First-principles data

Sn₃Cu₈Ca (P3m1) by r2SCAN -> calculated E_g^SOC 0.00 eV
AuCu₂Zr₂ (P4/mbm) by r2SCAN -> stiffness coefficient c11 237 GPa, stiffness coefficient c12 85.9 GPa, stiffness coefficient c13 120 GPa, stiffness coefficient c33 185 GPa, stiffness coefficient c44 69.1 GPa, stiffness coefficient c66 66.0 GPa
Ru₃TaC (Pm-3m) by r2SCAN -> formation energy from the elements -0.1 eV/atom
ordered Na₂LiP₀.₅Sb₀.₅ (Amm2) by PET-OMat-S (machine-learned potential) -> polycrystalline shear modulus in the Voigt-Reuss-Hill approximation 9.75 GPa, Young's modulus E in the Hill approximation 25.40 GPa, Poisson's ratio from the Hill-averaged bulk and shear moduli 0.303, polycrystalline longitudinal sound velocity 3.952 km/s, transverse sound velocity v_t of the polycrystalline aggregate 2.102 km/s, Debye temperature from elastic constants 241.3 K
Mg2Sn2P3As (C2), +0.75% biaxial strain in the (001) plane by HSE06 -> a-axis length 13.10 Å, b-axis lattice constant 5.971 Å, c lattice constant 5.927 Å, density 3.653 g/cm3, mean nearest-neighbour distance 2.541 Å, shortest As nearest-neighbour distance 2.600 Å
Y₃LaO₆ (C2) by r2SCAN -> lanthanum 5d occupation number per atom 1.2, normalized first moment of the occupied La 5d projected density of states about the VBM -1.91 eV, lanthanum 4f occupation number per atom 0.2, normalized first moment of the occupied La 4f projected density of states about the VBM -0.98 eV, yttrium 4d occupation number per atom 1.2, normalized first moment of the occupied Y 4d projected density of states about the VBM -1.89 eV
amorphous Se₀.₃₈Te₀.₃₆Ge₀.₂₆ by r2SCAN+rVV10 (remark: a learned potential made the glass; this method failed its lab check; its conductivities tend to be low) -> AF thermal conductivity at 600 K 0.128 W/mK
AuCs₉O (Cmmm), wavelength: 633, thickness: 10 by r2SCAN -> a* (redness/greenness) 18, color coordinate b* 39, chroma 43, integrated solar absorptance A_sol of an optically flat surface 59 %, visible light transmittance of a film 10 nm thick 91 %, spectral width of the hyperbolic region 0.00 eV
Lu₂EuPo₄ (P2/m) by r2SCAN+rVV10 -> calculated E_g (insulating spin channel) 0.77 eV
Al₄Mo (Cm) by r2SCAN -> stiffness coefficient c46 -11.5 GPa
KLaTiS4 (P21/m) by r2SCAN+rVV10 -> size of the La NMR quadrupolar coupling C_Q 48.7 MHz, highest pure quadrupole resonance frequency of lanthanum 10.2 MHz, principal component of the electric field gradient at the titanium site -3.56 ×10²¹ V/m², quadrupole asymmetry parameter for titanium 0.30, size of the Ti NMR quadrupolar coupling C_Q 21.3 MHz, highest pure quadrupole resonance frequency of titanium 4.51 MHz
nitrous oxide (Pnma), at 2 GPa by r2SCAN+D3(BJ) -> lowest zone-centre optic mode frequency (negative when imaginary) 35.87 1/cm
HfRu₂Si (Fm-3m), holes by r2SCAN + spin-orbit coupling (remark: The undoped crystal's own electrons and holes change the coefficient by 10 μV/K or more up to 10¹⁹ per cm³ at 600 K and up to 10¹⁹ at 900 K, and the second set's often at heavier doping and lower temperature too. Those values hang on the gap, and on giving electrons and holes the same relaxation time. HSE06 gives these bands a gap of 0.80 eV) -> thermoelectric power at 900 K and a carrier density of 1e+18 cm⁻³ 109 μV/K, thermoelectric power at 900 K and a carrier density of 1e+19 cm⁻³ 137 μV/K, thermoelectric power at 900 K and a carrier density of 1e+20 cm⁻³ 140 μV/K
HfGeO4 (I41/a), at 300 K by r2SCAN -> lattice thermal conductivity 12 W/mK, lattice thermal conductivity κ_pure of isotopically pure material 13 W/mK, lattice thermal conductivity including grain-boundary scattering (100 nm grains) 7.5 W/mK, phonon thermal diffusivity 4.3 mm²/s, C_V 2.87 MJ/(m³ K), anharmonic linewidth/frequency (heat-capacity-weighted, %) 1.1
MnY₃O₆ (Cmc2₁), absolute temperature 300 K by r2SCAN+U -> cubic force at classical thermal amplitudes (% of harmonic) 15, four-phonon percentage of the total scattering rate of heat-carrying phonons 10, percentage contribution of tunneling to thermal conductivity 17
silver bismuth sulfide (R-3m) by r2SCAN+rVV10 (remark: has imaginary modes) -> most negative vibrational frequency of the lattice -23 1/cm, maximum phonon frequency 375 1/cm, highest zone-center longitudinal optical phonon frequency 372 1/cm
Ga₅PtY (P4/mmm) by r2SCAN -> ω_p 6.06 eV, rms Fermi velocity ⟨v_F²⟩^(1/2) 8.87 ×10⁵ m/s, ρλ 12.4 ×10⁻¹⁶ Ω m², lowest plasma frequency ω_p 4.46 eV, maximum plasma frequency 6.72 eV, best-axis ρλ 10.2 ×10⁻¹⁶ Ω m²
ordered CaIn₂.₅Ga₀.₅ (I4/mmm) by r2SCAN -> ω_p 7.15 eV, rms Fermi velocity ⟨v_F²⟩^(1/2) 10.7 ×10⁵ m/s, ρλ 10.8 ×10⁻¹⁶ Ω m², lowest plasma frequency ω_p 7.11 eV, maximum plasma frequency 7.23 eV, best-axis ρλ 10.4 ×10⁻¹⁶ Ω m²
Cu2WS4 (P-42m) by r2SCAN -> volume 23 Å³ per atom
Ir₅WZr₆ (Immm) by r2SCAN -> ω_p 4.22 eV, rms Fermi velocity ⟨v_F²⟩^(1/2) 3.74 ×10⁵ m/s, ρλ 11.7 ×10⁻¹⁶ Ω m², lowest plasma frequency ω_p 3.91 eV, maximum plasma frequency 4.67 eV, best-axis ρλ 10.3 ×10⁻¹⁶ Ω m²
Bi₂K₈Po (Immm) by r2SCAN+rVV10 -> smallest potassium–potassium separation d_min 3.58 Å, nearest-neighbour bond length d(K–Po) 3.58 Å, nearest-neighbour bond length d(K–Bi) 3.61 Å
PaH₂Te (Pmmn) by r2SCAN -> solar absorptance of an opaque sample 63 %, luminous transmittance T_lum for a 10 nm thin film 38 %, hyperbolic bandwidth 0.00 eV, average interband ε₂ between 800 and 2500 nm 5.5
4H-silicon carbide, B_C-Cl_C associate by HSE06 -> (-/2-) thermodynamic transition level above the valence band edge 3.10 eV, (-/2-) thermodynamic transition level below the conduction band edge 0.04 eV
YCa₄Te₅ (I4/mmm) by r2SCAN+rVV10 -> bare Drude plasma energy 2.32 eV, minimum unscreened plasma energy over polarizations 0.81 eV, energy of the lowest-lying plasmon 1.05 eV, onset of interband transitions 2.83 eV, width of the transparent region above the plasmon frequency 1.79 eV, solar absorptance of an opaque sample 75 %